Calculated properties

HgCa2Te [Cmcm, #63] by r²SCAN → net spin moment 0.13 μB/atom
KNaV2O6 [R-3] by r2SCAN, of the electrons alone, at long wavelengths → refractive index 2.079, double refraction 0.543
CdHgZn2Te4 [Cm] by GLLB-SC → hole effective mass (harmonic mean over directions) 0.160 m₀
ZnSeO3 [R-3, #148] by r2SCAN+rVV10 → enthalpy of formation -1.19 eV/atom; vs observed: ZnSeO3 (phase not stated): formation enthalpy = -155.9 kcal/mol (298 K)
Al7AgCa2 [P4mm, #99] by isotropic Eliashberg theory in r2SCAN → Tc obtained from the isotropic Eliashberg equations with the r²SCAN functional 0.0 K
ScAlN2 [P3m1] by r2SCAN+rVV10 → cell volume per atom 12.3 A^3/atom
SbSeI [P3m1, #156] by r2SCAN+rVV10 → theoretical density 5.53 g/cm3, energy of cohesion 2.64 eV/atom; vs observed: SbSeI (Pnma): density = 5.88 g/cm³ (298 K, X-ray)
HgCd2S3 [I-4m2, #119] by PET-MAD-S 1.6 (machine-learned potential) → enthalpy of formation -0.63 eV/atom
clausthalite (PbSe), (001) biaxial strain, ε = -2.4% by DFT-LDA → lowest zone-centre optic mode frequency (negative when imaginary) 30.33 cm^-1
HgPdRa [P63/mmc, #194] by GGA-PBEsol → logarithmically averaged phonon energy ħω_log 5.5 meV, twice the first moment of the Eliashberg function α²F(ω) 14 meV²
NiMnS2 [P-3m1] by HSE → highest magnetic moment on any atom 4.37 μ_B, saturation magnetization 0.55 T, energy of the lowest non-ferromagnetic order relative to the ferromagnetic state 64 meV per magnetic atom
Nb2TiC3 [P-3m1, #164] by GGA-PBEsol → cell volume per atom 10.7 A^3/atom